{"formula": "Li₃ZrV₂S₆", "sg": "C2/m", "xc": "r2SCAN", "distance to the next valence band of its spin [eV]": 0.11}
{"formula": "Sr₂Ca₆Mn₈O₂₁", "sg": "P1", "xc": "HSE06", "computed gap of one spin [eV]": 3.57}
{"formula": "Ba2BiInO6", "sg": "Pn-3", "xc": "HSE06", "computed band gap [eV]": 1.1}
{"formula": "Ag₈Hg₈NiSb₇Se₁₆", "sg": "P1", "xc": "r2SCAN+rVV10", "remark": "the magnetic order is undecided", "net magnetic moment [μB/atom]": 0.0}